Computed values

A (100) slab of TiY₈ (about 10 Å thick ({110} on the underlying cubic axes)) was studied in v2-sregTM, where its work function equals 3.1 eV.

Within r2SCAN+rVV10, matlockite-type PbBrF(001) grown on cuprite Cu₂O(110) is found to have a shortest distance across of 2.33 Å.

Within HSE06 + SOC, orthorhombic Al₄CoLa (space group Pmma) is found to have a undoped Seebeck coefficient (300 K) of -11 μV/K, a undoped Seebeck coefficient (600 K) of -14 μV/K and a undoped Seebeck coefficient (900 K) of -12 μV/K.

The (110) surface of HfZnGe2 (space group P4/nmm) was studied in DFT (r2SCAN), where its work function equals 4.3 eV.

Within r2SCAN with HSE06 band edges, As vacancy in IrSbAs (space group P21/c) (in the growth that favours it most) (remark: further charges may be stable) is found to have a formation energy with Fermi level at valence band top (charge 0) of 2.80 eV and a formation energy with Fermi level at valence band top (charge -1) of 2.93 eV.

Within r2SCAN+SOC, tetragonal CaIrSn (space group P4/nmm) is found to have a volume of 23 Å³ per atom.

Within r2SCAN+rVV10, orthorhombic BiLa₆S₄ (space group Cmcm) (remark: metallic, and in good metals electrons carry most of the heat) is found to have a bulk over shear modulus of 2.33, a longitudinal sound speed of 4.22 km/s, a transverse sound speed of 2.20 km/s, a mean sound speed of 2.46 km/s, a Debye temperature of 241 K and a minimum lattice thermal conductivity of 0.52 W/(m K).

P-6m2 WC(10-10) on Pm-3m CoAl(100), fit 2 was studied in r2SCAN+rVV10, where its work of separation equals 6.89 J/m², its shortest distance across equals 2.01 Å and its contact potential equals 1.29 eV.

orthorhombic BMoNb (space group Cmcm) was studied in DFT (r2SCAN), where its states at the Fermi level equals 0.38 per eV per atom.

Ta6VW (space group I4/mmm) was studied in DFT (r2SCAN), where its mean Bader charge (Ta) equals 0.11 e, its mean Bader charge (V) equals 0.49 e and its mean Bader charge (W) equals -1.13 e.

I on Te's site in MgBe2Te3 (space group Cc) (site 4a at 0.36 0.4 0.1, in the growth that favours it most) was studied in r2SCAN+rVV10 with HSE06 band edges, where its formation energy with Fermi level at valence band top (charge +1) equals -0.28 eV, its formation energy with Fermi level at valence band top (charge 0) equals 2.06 eV and its formation energy with Fermi level at valence band top (charge -1) equals 4.51 eV.

orthorhombic CoRh₃ (space group Imm2) was studied in DFT (r2SCAN), where its unscreened plasma energy of free electrons equals 5.78 eV, its least unscreened plasma energy over polarisations equals 5.15 eV, its lowest plasmon equals 9.22 eV, its plasmonic quality −ε1/ε2 at 633 nm equals 0.52, its sunlight absorbed by an opaque piece equals 26 % and its daylight through a 10 nm film equals 10 %.

Within r2SCAN+DMFT at 600 K with a fixed double counting, rhombohedral MgNi₃S₄ (space group R-3m) (double counting: fixed, bands: r2scan, kelvin: 600) is found to have a magnetic ions' share of the states at the poorer edge of the gap by DMFT, taken as 0 if there is no gap or a wide band sets it of 0.00 %.

hexagonal MnN₃Sr₃ (space group P6₃/m) was studied in DFT (r2SCAN), where its bulk modulus equals 62 GPa.

monoclinic LiNp₂O₈Sr (space group C2/m) was studied in DFT (r2SCAN), where its magnetisation equals 0.066 T and its spin polarisation at Fermi level equals 100 %.

Within DFT (r2SCAN), triclinic As₆Ba₂Cu₇O₂₄ (space group P-1) is found to have a rms displacement at 298 K (As, a) of 0.074 Å, a rms displacement at 298 K (As, b) of 0.078 Å, a rms displacement at 298 K (As, c) of 0.071 Å, a rms displacement at 298 K (O, a) of 0.098 Å, a rms displacement at 298 K (O, b) of 0.107 Å and a rms displacement at 298 K (O, c) of 0.094 Å.

Within r2SCAN shifted to the HSE06 gap, trigonal As₆Ca₁₀O₂₄Se (space group P-3) is found to have an onset of direct absorption at 1 per μm of 4.63 eV, a computed onset above band gap of 0.43 eV, an onset of direct absorption at 10 per μm of 5.89 eV, a direct absorption at 589 nm of 0.00 per μm and an efficiency of an ideal solar cell 0.5 μm thick by direct absorption of 0.0 %.

hexagonal PdSmTl (space group P-62m) was studied in DFT (r2SCAN), where its resistivity times mean free path along worst axis equals 30.7 ×10⁻¹⁶ Ω m².

cubic F₆MnRb₂Zn (space group Fm-3m) was studied in r2SCAN+U, where its nearest neighbours (Zn–F) equals 2.05 Å, its nearest neighbours (Mn–F) equals 2.13 Å and its nearest neighbours (Rb–F) equals 2.95 Å.

CdZn2Se2Te (space group P3m1) was studied in PET-OMat-S (machine-learned potential), where its volume equals 28 Å³ per atom.

In the lab, In2Te3 (sphalerite, high-temperature, F-43m) shows a band gap of 1.0 eV (298 K, approximate). Within G0W0 and the Wannier-Mott model, for the lowest exciton, which may be dark or indirect, orthorhombic In₂Te₃ (space group Imm2) (on the r2SCAN+rVV10 structure) (remark: with the binding by the Wannier–Mott model) is found to have a computed optical gap of 1.12 eV.

Within r2SCAN+rVV10 shifted to the HSE06 gap, C36H38 (space group P-1) is found to have a computed onset above band gap of 0.01 eV, an onset of direct absorption at 10 per μm of 3.36 eV and a direct absorption at 589 nm of 0.00 per μm.

Within optPBE-vdW, tetragonal CdPRb (space group P4/nmm) is found to have a lowest optical phonon at the zone centre (negative if imaginary) of 69.06 cm⁻¹.

CaAs2O6 (space group P-31m) was studied in GW (G0W0 from r2SCAN), where its computed band gap equals 6.7 eV.